Computed values

Calculations on TaO(AsO$_4$) (space group P4/n) with r²SCAN yield a root-mean-square displacement of tantalum along the c axis at 298 K of 0.056 Å, a √⟨u_⊥c²⟩ of Ta at 298 K of 0.062 Å, a root-mean-square displacement of arsenic along the c axis at 298 K of 0.075 Å, a √⟨u_⊥c²⟩ of As at 298 K of 0.062 Å, a root-mean-square displacement of oxygen along the c axis at 298 K of 0.091 Å and a √⟨u_⊥c²⟩ of O at 298 K of 0.090 Å.

Calculations on Na$_5$AgGe$_2$S$_7$ (space group C2/c) with r²SCAN yield a r.m.s. amplitude of vibration of sodium parallel to the a axis at 298 K of 0.175 Å, a √⟨u_b²⟩ of Na at 298 K of 0.170 Å, a root-mean-square displacement of sodium along the c axis at 298 K of 0.163 Å, a r.m.s. amplitude of vibration of silver parallel to the a axis at 298 K of 0.287 Å, a √⟨u_b²⟩ of Ag at 298 K of 0.145 Å and a root-mean-square displacement of silver along the c axis at 298 K of 0.163 Å.

Calculations on Ag3NbTe2S2 (space group Cmm2) with r2SCAN+rVV10 yield a r.m.s. amplitude of vibration of tellurium parallel to the a axis at 298 K of 0.120 Å, a √⟨u_b²⟩ of Te at 298 K of 0.150 Å, a root-mean-square displacement of tellurium along the c axis at 298 K of 0.146 Å, a r.m.s. amplitude of vibration of sulfur parallel to the a axis at 298 K of 0.144 Å, a √⟨u_b²⟩ of S at 298 K of 0.122 Å and a root-mean-square displacement of sulfur along the c axis at 298 K of 0.137 Å.

Calculations on orthorhombic yttrium trifluoride with r²SCAN yield a r.m.s. amplitude of vibration of yttrium parallel to the a axis at 298 K of 0.064 Å, a √⟨u_b²⟩ of Y at 298 K of 0.061 Å, a root-mean-square displacement of yttrium along the c axis at 298 K of 0.073 Å, a r.m.s. amplitude of vibration of fluorine parallel to the a axis at 298 K of 0.089 Å, a √⟨u_b²⟩ of F at 298 K of 0.089 Å and a root-mean-square displacement of fluorine along the c axis at 298 K of 0.094 Å.

With r²SCAN, we obtain for α-Na$_2$PtO$_3$ a r.m.s. amplitude of vibration of oxygen parallel to the a axis at 298 K of 0.073 Å, a √⟨u_b²⟩ of O at 298 K of 0.074 Å and a root-mean-square displacement of oxygen along the c axis at 298 K of 0.075 Å.

Calculations on CsK$_2$Ho(PO$_4$)$_2$ (space group P$\bar{3}$m1) with r²SCAN yield a root-mean-square displacement of phosphorus along the c axis at 298 K of 0.085 Å, a √⟨u_⊥c²⟩ of P at 298 K of 0.072 Å, a root-mean-square displacement of oxygen along the c axis at 298 K of 0.140 Å and a √⟨u_⊥c²⟩ of O at 298 K of 0.127 Å.

With r²SCAN, we obtain for Ag2FeSnS4 (space group I-42m) a root-mean-square displacement of sulfur along the c axis at 298 K of 0.118 Å and a √⟨u_⊥c²⟩ of S at 298 K of 0.125 Å.

Calculations on Cu$_2$Te$_2$O$_5$Cl$_2$ (space group P$\bar{4}$) with r²SCAN yield a root-mean-square displacement of copper along the c axis at 298 K of 0.087 Å, a √⟨u_⊥c²⟩ of Cu at 298 K of 0.121 Å, a root-mean-square displacement of tellurium along the c axis at 298 K of 0.087 Å, a √⟨u_⊥c²⟩ of Te at 298 K of 0.110 Å, a root-mean-square displacement of chlorine along the c axis at 298 K of 0.146 Å and a √⟨u_⊥c²⟩ of Cl at 298 K of 0.165 Å.

With r²SCAN, we obtain for Na2Sb2(C2O4)F6 (space group C2/c) a r.m.s. amplitude of vibration of fluorine parallel to the a axis at 298 K of 0.154 Å, a √⟨u_b²⟩ of F at 298 K of 0.162 Å and a root-mean-square displacement of fluorine along the c axis at 298 K of 0.174 Å.

With r²SCAN, we obtain for wurtzite-derived Zn$_2$PN$_3$ a r.m.s. amplitude of vibration of zinc parallel to the a axis at 298 K of 0.071 Å, a √⟨u_b²⟩ of Zn at 298 K of 0.070 Å, a root-mean-square displacement of zinc along the c axis at 298 K of 0.071 Å, a r.m.s. amplitude of vibration of phosphorus parallel to the a axis at 298 K of 0.053 Å, a √⟨u_b²⟩ of P at 298 K of 0.051 Å and a root-mean-square displacement of phosphorus along the c axis at 298 K of 0.051 Å.

With r2SCAN+rVV10, we obtain for chromium antimony trisulfide (space group Pnma) a r.m.s. amplitude of vibration of chromium parallel to the a axis at 298 K of 0.082 Å, a √⟨u_b²⟩ of Cr at 298 K of 0.075 Å, a root-mean-square displacement of chromium along the c axis at 298 K of 0.085 Å, a r.m.s. amplitude of vibration of antimony parallel to the a axis at 298 K of 0.103 Å, a √⟨u_b²⟩ of Sb at 298 K of 0.088 Å and a root-mean-square displacement of antimony along the c axis at 298 K of 0.138 Å.

Calculations on CaMnSe$_2$ (space group R$\bar{3}$m) with r²SCAN yield a root-mean-square displacement of calcium along the c axis at 298 K of 0.104 Å, a √⟨u_⊥c²⟩ of Ca at 298 K of 0.096 Å, a root-mean-square displacement of manganese along the c axis at 298 K of 0.119 Å, a √⟨u_⊥c²⟩ of Mn at 298 K of 0.121 Å, a root-mean-square displacement of selenium along the c axis at 298 K of 0.091 Å and a √⟨u_⊥c²⟩ of Se at 298 K of 0.093 Å.

Calculations on AgRh(PO$_4$)$_2$ (space group P$\bar{1}$) with r²SCAN yield a r.m.s. amplitude of vibration of silver parallel to the a axis at 298 K of 0.088 Å, a √⟨u_b²⟩ of Ag at 298 K of 0.109 Å, a root-mean-square displacement of silver along the c axis at 298 K of 0.080 Å, a r.m.s. amplitude of vibration of rhodium parallel to the a axis at 298 K of 0.061 Å, a √⟨u_b²⟩ of Rh at 298 K of 0.061 Å and a root-mean-square displacement of rhodium along the c axis at 298 K of 0.066 Å.

Calculations on MgZnO2 (space group P3m1) with r²SCAN yield a root-mean-square displacement of magnesium along the c axis at 298 K of 0.087 Å, a √⟨u_⊥c²⟩ of Mg at 298 K of 0.075 Å, a root-mean-square displacement of zinc along the c axis at 298 K of 0.083 Å, a √⟨u_⊥c²⟩ of Zn at 298 K of 0.083 Å, a root-mean-square displacement of oxygen along the c axis at 298 K of 0.084 Å and a √⟨u_⊥c²⟩ of O at 298 K of 0.079 Å.

With r2SCAN+rVV10, we obtain for Li$_2$BaSiSe$_4$ (space group I$\bar{4}$2m) a root-mean-square displacement of selenium along the c axis at 298 K of 0.115 Å and a √⟨u_⊥c²⟩ of Se at 298 K of 0.107 Å.

Calculations on Mg14CdZnO16 (space group Pmmm) with r²SCAN yield a r.m.s. amplitude of vibration of zinc parallel to the a axis at 298 K of 0.069 Å, a √⟨u_b²⟩ of Zn at 298 K of 0.057 Å, a root-mean-square displacement of zinc along the c axis at 298 K of 0.078 Å, a r.m.s. amplitude of vibration of oxygen parallel to the a axis at 298 K of 0.066 Å, a √⟨u_b²⟩ of O at 298 K of 0.066 Å and a root-mean-square displacement of oxygen along the c axis at 298 K of 0.066 Å.

With r2SCAN+rVV10, we obtain for Sr$_2$ZnSbP (space group Cmc2$_1$) a r.m.s. amplitude of vibration of strontium parallel to the a axis at 298 K of 0.104 Å, a √⟨u_b²⟩ of Sr at 298 K of 0.101 Å, a root-mean-square displacement of strontium along the c axis at 298 K of 0.113 Å, a r.m.s. amplitude of vibration of zinc parallel to the a axis at 298 K of 0.097 Å, a √⟨u_b²⟩ of Zn at 298 K of 0.127 Å and a root-mean-square displacement of zinc along the c axis at 298 K of 0.115 Å.

With r2SCAN+rVV10, we obtain for thallium(I) trithiocarbonate (space group C2/c) a r.m.s. amplitude of vibration of sulfur parallel to the a axis at 298 K of 0.191 Å, a √⟨u_b²⟩ of S at 298 K of 0.160 Å and a root-mean-square displacement of sulfur along the c axis at 298 K of 0.170 Å.

Calculations on Ba$_3$Hf$_2$ZrO$_9$ (space group P$\bar{3}$m1) with r²SCAN yield a root-mean-square displacement of oxygen along the c axis at 298 K of 0.095 Å and a √⟨u_⊥c²⟩ of O at 298 K of 0.095 Å.

With r2SCAN+rVV10, we obtain for K$_2$SrCeSe$_4$ (space group P2/m) a r.m.s. amplitude of vibration of potassium parallel to the a axis at 298 K of 0.144 Å, a √⟨u_b²⟩ of K at 298 K of 0.138 Å, a root-mean-square displacement of potassium along the c axis at 298 K of 0.129 Å, a r.m.s. amplitude of vibration of strontium parallel to the a axis at 298 K of 0.095 Å, a √⟨u_b²⟩ of Sr at 298 K of 0.099 Å and a root-mean-square displacement of strontium along the c axis at 298 K of 0.115 Å.

Calculations on BaCdPF (space group P4/nmm) with r²SCAN yield a root-mean-square displacement of fluorine along the c axis at 298 K of 0.116 Å and a √⟨u_⊥c²⟩ of F at 298 K of 0.111 Å.

With r²SCAN, we obtain for SrAgScSe3 (space group P21/m) a r.m.s. amplitude of vibration of silver parallel to the a axis at 298 K of 0.164 Å, a √⟨u_b²⟩ of Ag at 298 K of 0.131 Å, a root-mean-square displacement of silver along the c axis at 298 K of 0.117 Å, a r.m.s. amplitude of vibration of strontium parallel to the a axis at 298 K of 0.114 Å, a √⟨u_b²⟩ of Sr at 298 K of 0.093 Å and a root-mean-square displacement of strontium along the c axis at 298 K of 0.119 Å.

Calculations on K2TcI6 (space group P21/c) with r2SCAN+rVV10 yield a r.m.s. amplitude of vibration of potassium parallel to the a axis at 298 K of 0.228 Å, a √⟨u_b²⟩ of K at 298 K of 0.220 Å, a root-mean-square displacement of potassium along the c axis at 298 K of 0.214 Å, a r.m.s. amplitude of vibration of technetium parallel to the a axis at 298 K of 0.150 Å, a √⟨u_b²⟩ of Tc at 298 K of 0.153 Å and a root-mean-square displacement of technetium along the c axis at 298 K of 0.150 Å.

With r²SCAN, we obtain for HfGeSe (space group P4/nmm) a root-mean-square displacement of hafnium along the c axis at 298 K of 0.062 Å, a √⟨u_⊥c²⟩ of Hf at 298 K of 0.063 Å, a root-mean-square displacement of germanium along the c axis at 298 K of 0.068 Å, a √⟨u_⊥c²⟩ of Ge at 298 K of 0.067 Å, a root-mean-square displacement of selenium along the c axis at 298 K of 0.068 Å and a √⟨u_⊥c²⟩ of Se at 298 K of 0.067 Å.